r²SCAN+U run on Zn2Cr2O7 in C2/c, no. 15 finished: distance to the convex hull = 108 meV/atom, total DOS at the Fermi energy = 0.04 per eV per atom, Sommerfeld constant without mass enhancement = 1.1 mJ/(mol K²), calculated density = 4.14 g/cm^3
r2SCAN run on Ca4MgAg in F-43m finished: distance to the convex hull = 0.0 meV/atom, crystal binding energy relative to isolated atoms = 2.31 eV atom⁻¹, total DOS at the Fermi energy = 0.93 per eV per atom, Sommerfeld constant without mass enhancement = 13.08 mJ/(mol K²), calculated density = 2.41 g/cm^3
r2SCAN run on Ba4Ir6O19 in I23 finished: distance to the convex hull = 0.0 meV/atom, crystal binding energy relative to isolated atoms = 5.19 eV atom⁻¹, total DOS at the Fermi energy = 0.28 per eV per atom, Sommerfeld constant without mass enhancement = 19.1 mJ/(mol K²), calculated density = 7.94 g/cm^3, formation energy per atom including spin-orbit coupling = -1.597 eV atom⁻¹
r2SCAN run on Pr3Sn in Pm-3m, no. 221 (remark: 4f levels left out) finished: distance to the convex hull = 26 meV/atom, total DOS at the Fermi energy = 1.24 per eV per atom, Sommerfeld constant without mass enhancement = 11.64 mJ/(mol K²), calculated density = 7.23 g/cm^3, formation energy per atom including spin-orbit coupling = -0.513 eV atom⁻¹
r2SCAN run on ZrNi9Sn2 in P4/mmm, no. 123 finished: distance to the convex hull = 12 meV/atom, crystal binding energy relative to isolated atoms = 4.74 eV atom⁻¹, total DOS at the Fermi energy = 0.32 per eV per atom, Sommerfeld constant without mass enhancement = 8.9 mJ/(mol K²), calculated density = 9.39 g/cm^3, formation energy per atom including spin-orbit coupling = -0.228 eV atom⁻¹
r2SCAN run on Sr2MgAg in P4/mmm, no. 123 finished: distance to the convex hull = 64 meV/atom, crystal binding energy relative to isolated atoms = 2.17 eV atom⁻¹, total DOS at the Fermi energy = 0.85 per eV per atom, Sommerfeld constant without mass enhancement = 8.00 mJ/(mol K²), calculated density = 3.86 g/cm^3
r2SCAN run on Ir2Al5 in Cccm finished: distance to the convex hull = 58 meV/atom, crystal binding energy relative to isolated atoms = 5.36 eV atom⁻¹, total DOS at the Fermi energy = 0.22 per eV per atom, Sommerfeld constant without mass enhancement = 3.71 mJ/(mol K²), calculated density = 8.25 g/cm^3, formation energy per atom including spin-orbit coupling = -0.744 eV atom⁻¹
r2SCAN run on Ca8Pt2Bi in C2/m, no. 12 finished: distance to the convex hull = 76 meV/atom, crystal binding energy relative to isolated atoms = 3.40 eV atom⁻¹, total DOS at the Fermi energy = 0.51 per eV per atom, Sommerfeld constant without mass enhancement = 13.2 mJ/(mol K²), calculated density = 4.46 g/cm^3, formation energy per atom including spin-orbit coupling = -0.627 eV atom⁻¹
r²SCAN+rVV10 run on RaAs3 in C2/m, no. 12 finished: distance to the convex hull = 8 meV/atom, crystal binding energy relative to isolated atoms = 3.43 eV atom⁻¹, total DOS at the Fermi energy = 0.04 per eV per atom, Sommerfeld constant without mass enhancement = 0.36 mJ/(mol K²), calculated density = 6.44 g/cm^3, formation energy per atom including spin-orbit coupling = -0.719 eV atom⁻¹
r2SCAN run on Ti2Cr2C3 in C2/m, no. 12 finished: distance to the convex hull = 27 meV/atom, crystal binding energy relative to isolated atoms = 6.13 eV atom⁻¹, total DOS at the Fermi energy = 0.44 per eV per atom, Sommerfeld constant without mass enhancement = 7.28 mJ/(mol K²), calculated density = 5.32 g/cm^3
r²SCAN+rVV10 run on Au2Bi3 in P21/m finished: distance to the convex hull = 41 meV/atom, crystal binding energy relative to isolated atoms = 3.02 eV atom⁻¹, total DOS at the Fermi energy = 0.43 per eV per atom, Sommerfeld constant without mass enhancement = 5.10 mJ/(mol K²), calculated density = 12.2 g/cm^3, formation energy per atom including spin-orbit coupling = 0.062 eV atom⁻¹
r2SCAN run on La2AgAl6Si4 in R-3m, no. 166 finished: distance to the convex hull = 12 meV/atom, crystal binding energy relative to isolated atoms = 4.28 eV atom⁻¹, total DOS at the Fermi energy = 0.27 per eV per atom, Sommerfeld constant without mass enhancement = 8.2 mJ/(mol K²), calculated density = 4.01 g/cm^3
r²SCAN+rVV10 run on 3R-Ta2CS2 finished: distance to the convex hull = 16 meV/atom, crystal binding energy relative to isolated atoms = 7.19 eV atom⁻¹, total DOS at the Fermi energy = 0.28 per eV per atom, Sommerfeld constant without mass enhancement = 3.25 mJ/(mol K²), calculated density = 9.09 g/cm^3, formation energy per atom including spin-orbit coupling = -1.074 eV atom⁻¹
r2SCAN run on MgSc3Hf2N6 in C2/m, no. 12 finished: distance to the convex hull = 18 meV/atom, crystal binding energy relative to isolated atoms = 6.60 eV atom⁻¹, total DOS at the Fermi energy = 0.13 per eV per atom, Sommerfeld constant without mass enhancement = 3.6 mJ/(mol K²), calculated density = 7.34 g/cm^3, formation energy per atom including spin-orbit coupling = -1.996 eV atom⁻¹
r2SCAN run on BaY3Ir in P2_1/m, no. 11 finished: distance to the convex hull = 94 meV/atom, crystal binding energy relative to isolated atoms = 4.69 eV atom⁻¹, total DOS at the Fermi energy = 0.82 per eV per atom, Sommerfeld constant without mass enhancement = 9.65 mJ/(mol K²), calculated density = 5.99 g/cm^3, formation energy per atom including spin-orbit coupling = -0.379 eV atom⁻¹
r2SCAN run on MnTi2Se4 in C2/m, no. 12 finished: distance to the convex hull = 0.0 meV/atom, crystal binding energy relative to isolated atoms = 4.49 eV atom⁻¹, total DOS at the Fermi energy = 0.23 per eV per atom, Sommerfeld constant without mass enhancement = 3.85 mJ/(mol K²), calculated density = 5.39 g/cm^3
r²SCAN+rVV10 run on BaAuSb in P-6m2 finished: distance to the convex hull = 19 meV/atom, crystal binding energy relative to isolated atoms = 3.99 eV atom⁻¹, total DOS at the Fermi energy = 0.12 per eV per atom, Sommerfeld constant without mass enhancement = 0.87 mJ/(mol K²), calculated density = 8.20 g/cm^3, formation energy per atom including spin-orbit coupling = -1.045 eV atom⁻¹
r2SCAN run on Zr6AlSn in P-6m2, no. 187 finished: distance to the convex hull = 34 meV/atom, crystal binding energy relative to isolated atoms = 5.46 eV atom⁻¹, total DOS at the Fermi energy = 0.59 per eV per atom, Sommerfeld constant without mass enhancement = 11.20 mJ/(mol K²), calculated density = 6.62 g/cm^3, formation energy per atom including spin-orbit coupling = -0.340 eV atom⁻¹
r2SCAN run on Y2AlSnC in P4/mmm, no. 123 finished: distance to the convex hull = 118 meV/atom, crystal binding energy relative to isolated atoms = 5.11 eV atom⁻¹, total DOS at the Fermi energy = 0.49 per eV per atom, Sommerfeld constant without mass enhancement = 5.75 mJ/(mol K²), calculated density = 5.49 g/cm^3, formation energy per atom including spin-orbit coupling = -0.571 eV atom⁻¹
r2SCAN run on MnNi14Cu in P4/mmm, no. 123 finished: distance to the convex hull = 24 meV/atom, crystal binding energy relative to isolated atoms = 4.54 eV atom⁻¹, total DOS at the Fermi energy = 1.00 per eV per atom, Sommerfeld constant without mass enhancement = 37.8 mJ/(mol K²), calculated density = 9.09 g/cm^3
r²SCAN+rVV10 run on Ta2NiS4 in P-3m1, no. 164 finished: distance to the convex hull = 66 meV/atom, crystal binding energy relative to isolated atoms = 5.89 eV atom⁻¹, total DOS at the Fermi energy = 0.18 per eV per atom, Sommerfeld constant without mass enhancement = 3.01 mJ/(mol K²), calculated density = 7.88 g/cm^3, formation energy per atom including spin-orbit coupling = -1.047 eV atom⁻¹
r2SCAN run on Zr2FeGe2 in C2/m, no. 12 finished: distance to the convex hull = 37 meV/atom, crystal binding energy relative to isolated atoms = 5.44 eV atom⁻¹, total DOS at the Fermi energy = 0.41 per eV per atom, Sommerfeld constant without mass enhancement = 4.85 mJ/(mol K²), calculated density = 7.37 g/cm^3
r2SCAN run on LaRh2Ge in Cmcm, no. 63 finished: distance to the convex hull = 0.0 meV/atom, crystal binding energy relative to isolated atoms = 5.60 eV atom⁻¹, total DOS at the Fermi energy = 0.42 per eV per atom, Sommerfeld constant without mass enhancement = 3.96 mJ/(mol K²), calculated density = 8.85 g/cm^3
r2SCAN run on PdAuSi in F-43m finished: distance to the convex hull = 79 meV/atom, crystal binding energy relative to isolated atoms = 4.33 eV atom⁻¹, total DOS at the Fermi energy = 0.42 per eV per atom, Sommerfeld constant without mass enhancement = 3.00 mJ/(mol K²), calculated density = 11.11 g/cm^3, formation energy per atom including spin-orbit coupling = -0.285 eV atom⁻¹